r2SCAN+rVV10 run on Br₆MgPb₂ (C2/m, no. 12) finished: hole mass (at 3° from a) = 0.68 m_e, hole mass (along b) = 0.83 m_e, hole mass (at 3° from the normal to the ab plane) = 2.8 m_e
r2SCAN+U run on O₆Sc₂TiV (R3, no. 146) finished: hole mass (in the ab plane) = 7.6 m_e, hole mass (along c) = 4.2 m_e
r2SCAN meta-GGA run on CuLi₂S₄Si (Pmn2₁, no. 31) finished: hole mass (along a) = 0.51 m_e, hole mass (along c) = 4.2 m_e, hole mass (along b) = 8.1 m_e
r2SCAN+U run on O₁₉Sr₈V₆ (C2, no. 5) finished: hole mass (along [10−1]) = 1.4 m_e, hole mass (along [101]) = 1.9 m_e
r2SCAN meta-GGA run on Nb₂O₁₅P₄ (P1̄, no. 2) finished: hole mass (at 3° from c) = 2.8 m_e, hole mass (at 19° from [110]) = 9.9 m_e, hole mass (at 13° from [1−10]) = 23 m_e
r2SCAN meta-GGA run on Ca₃CoN₃ (Cmcm, no. 63) finished: hole mass (along c) = 1.0 m_e, hole mass (along a) = 12 m_e, hole mass (along b) = 14 m_e
r2SCAN meta-GGA run on BaLi₂S₂ (I4/mmm, no. 139) finished: hole mass (in the ab plane) = 2.4 m_e, hole mass (along c) = 0.49 m_e
r2SCAN meta-GGA run on CsBa2Al2F11 (I4/mmm) finished: hole mass (in the ab plane) = 4.9 m_e, hole mass (along c) = 3.9 m_e
r2SCAN+rVV10 run on At₄ClNa₅ (I4/mmm, no. 139) finished: hole mass (in the ab plane) = 1.0 m_e
r2SCAN+rVV10 run on BiCl₈KPb₂ (P2/m, no. 10) finished: hole mass (at 2° from c) = 0.88 m_e, hole mass (along b) = 1.0 m_e, hole mass (at 2° from the normal to the bc plane) = 1.2 m_e
r2SCAN meta-GGA run on CsLiUF8 (I-4) finished: hole mass (in the ab plane) = 9.2 m_e
r2SCAN meta-GGA run on EuINa₂O₆ (P2₁/c, no. 14) finished: hole mass (at 23° from [101]) = 2.5 m_e, hole mass (along b) = 3.1 m_e, hole mass (at 12° from [10−1]) = 3.3 m_e
r2SCAN+U+rVV10 run on V(C₄O₄)F·2H₂O (P2₁/c, no. 14) finished: hole mass (at 20° from [101]) = 1.4 m_e, hole mass (at 18° from [10−1]) = 8.8 m_e
r2SCAN+rVV10 run on Am(NO₃)(SO₄)·3H₂O (P2₁/m, no. 11) finished: hole mass (along b) = 24 m_e
r2SCAN meta-GGA run on CuO₁₂Sr₄W₂Zn (P4/m, no. 83) finished: hole mass (in the ab plane) = 2.9 m_e, hole mass (along c) = 0.62 m_e
r2SCAN+U run on LiO₄Ti₂ (C2/m, no. 12) finished: hole mass (at 2° from a) = 0.73 m_e, hole mass (along b) = 5.6 m_e, hole mass (at 2° from the normal to the ab plane) = 18 m_e